DFT results

## FeSiU (Pnma)
r2SCAN results
lightness (L*): 78
CIE a*: 1
b* (CIELAB color): 1
CIELAB chroma: 2

## CuNiZn (I4mm)
r2SCAN results
lightness (L*): 81
CIE a*: 1
b* (CIELAB color): 3
CIELAB chroma: 3

## YMnGe3 (P63/mmc)
r2SCAN results
lightness (L*): 78
CIE a*: 2
b* (CIELAB color): 0.00
CIELAB chroma: 2

## Ca2Te3Y (Immm)
r2SCAN+rVV10 results
lightness (L*): 47
CIE a*: -1
b* (CIELAB color): -13
CIELAB chroma: 13

## 1T-SiTe2
r2SCAN+rVV10 results
lightness (L*): 66
CIE a*: 8
b* (CIELAB color): -1
CIELAB chroma: 8

## Ag3Ba2BiSb4 (P-4m2)
r2SCAN+rVV10 results
lightness (L*): 77
CIE a*: -2
b* (CIELAB color): 1
CIELAB chroma: 2

## CuSi2YZn (I-4m2)
r2SCAN results
lightness (L*): 76
CIE a*: 2
b* (CIELAB color): -1
CIELAB chroma: 2

## Ba2Mg7 (R-3m)
r2SCAN results
lightness (L*): 86
CIE a*: 0.00
b* (CIELAB color): 2
CIELAB chroma: 2

## Au2Ca5Cu (Pbam)
r2SCAN results
lightness (L*): 88
CIE a*: -1
b* (CIELAB color): 1
CIELAB chroma: 1

## Zr2CuAg (Pmma)
r2SCAN results
lightness (L*): 80
CIE a*: 1
b* (CIELAB color): -5
CIELAB chroma: 5

## Al4LaPd2Ru (R-3m)
r2SCAN results
lightness (L*): 76
CIE a*: -6
b* (CIELAB color): 6
CIELAB chroma: 8

## PdZn4Zr (P6/mmm)
r2SCAN results
lightness (L*): 77
CIE a*: -1
b* (CIELAB color): 6
CIELAB chroma: 6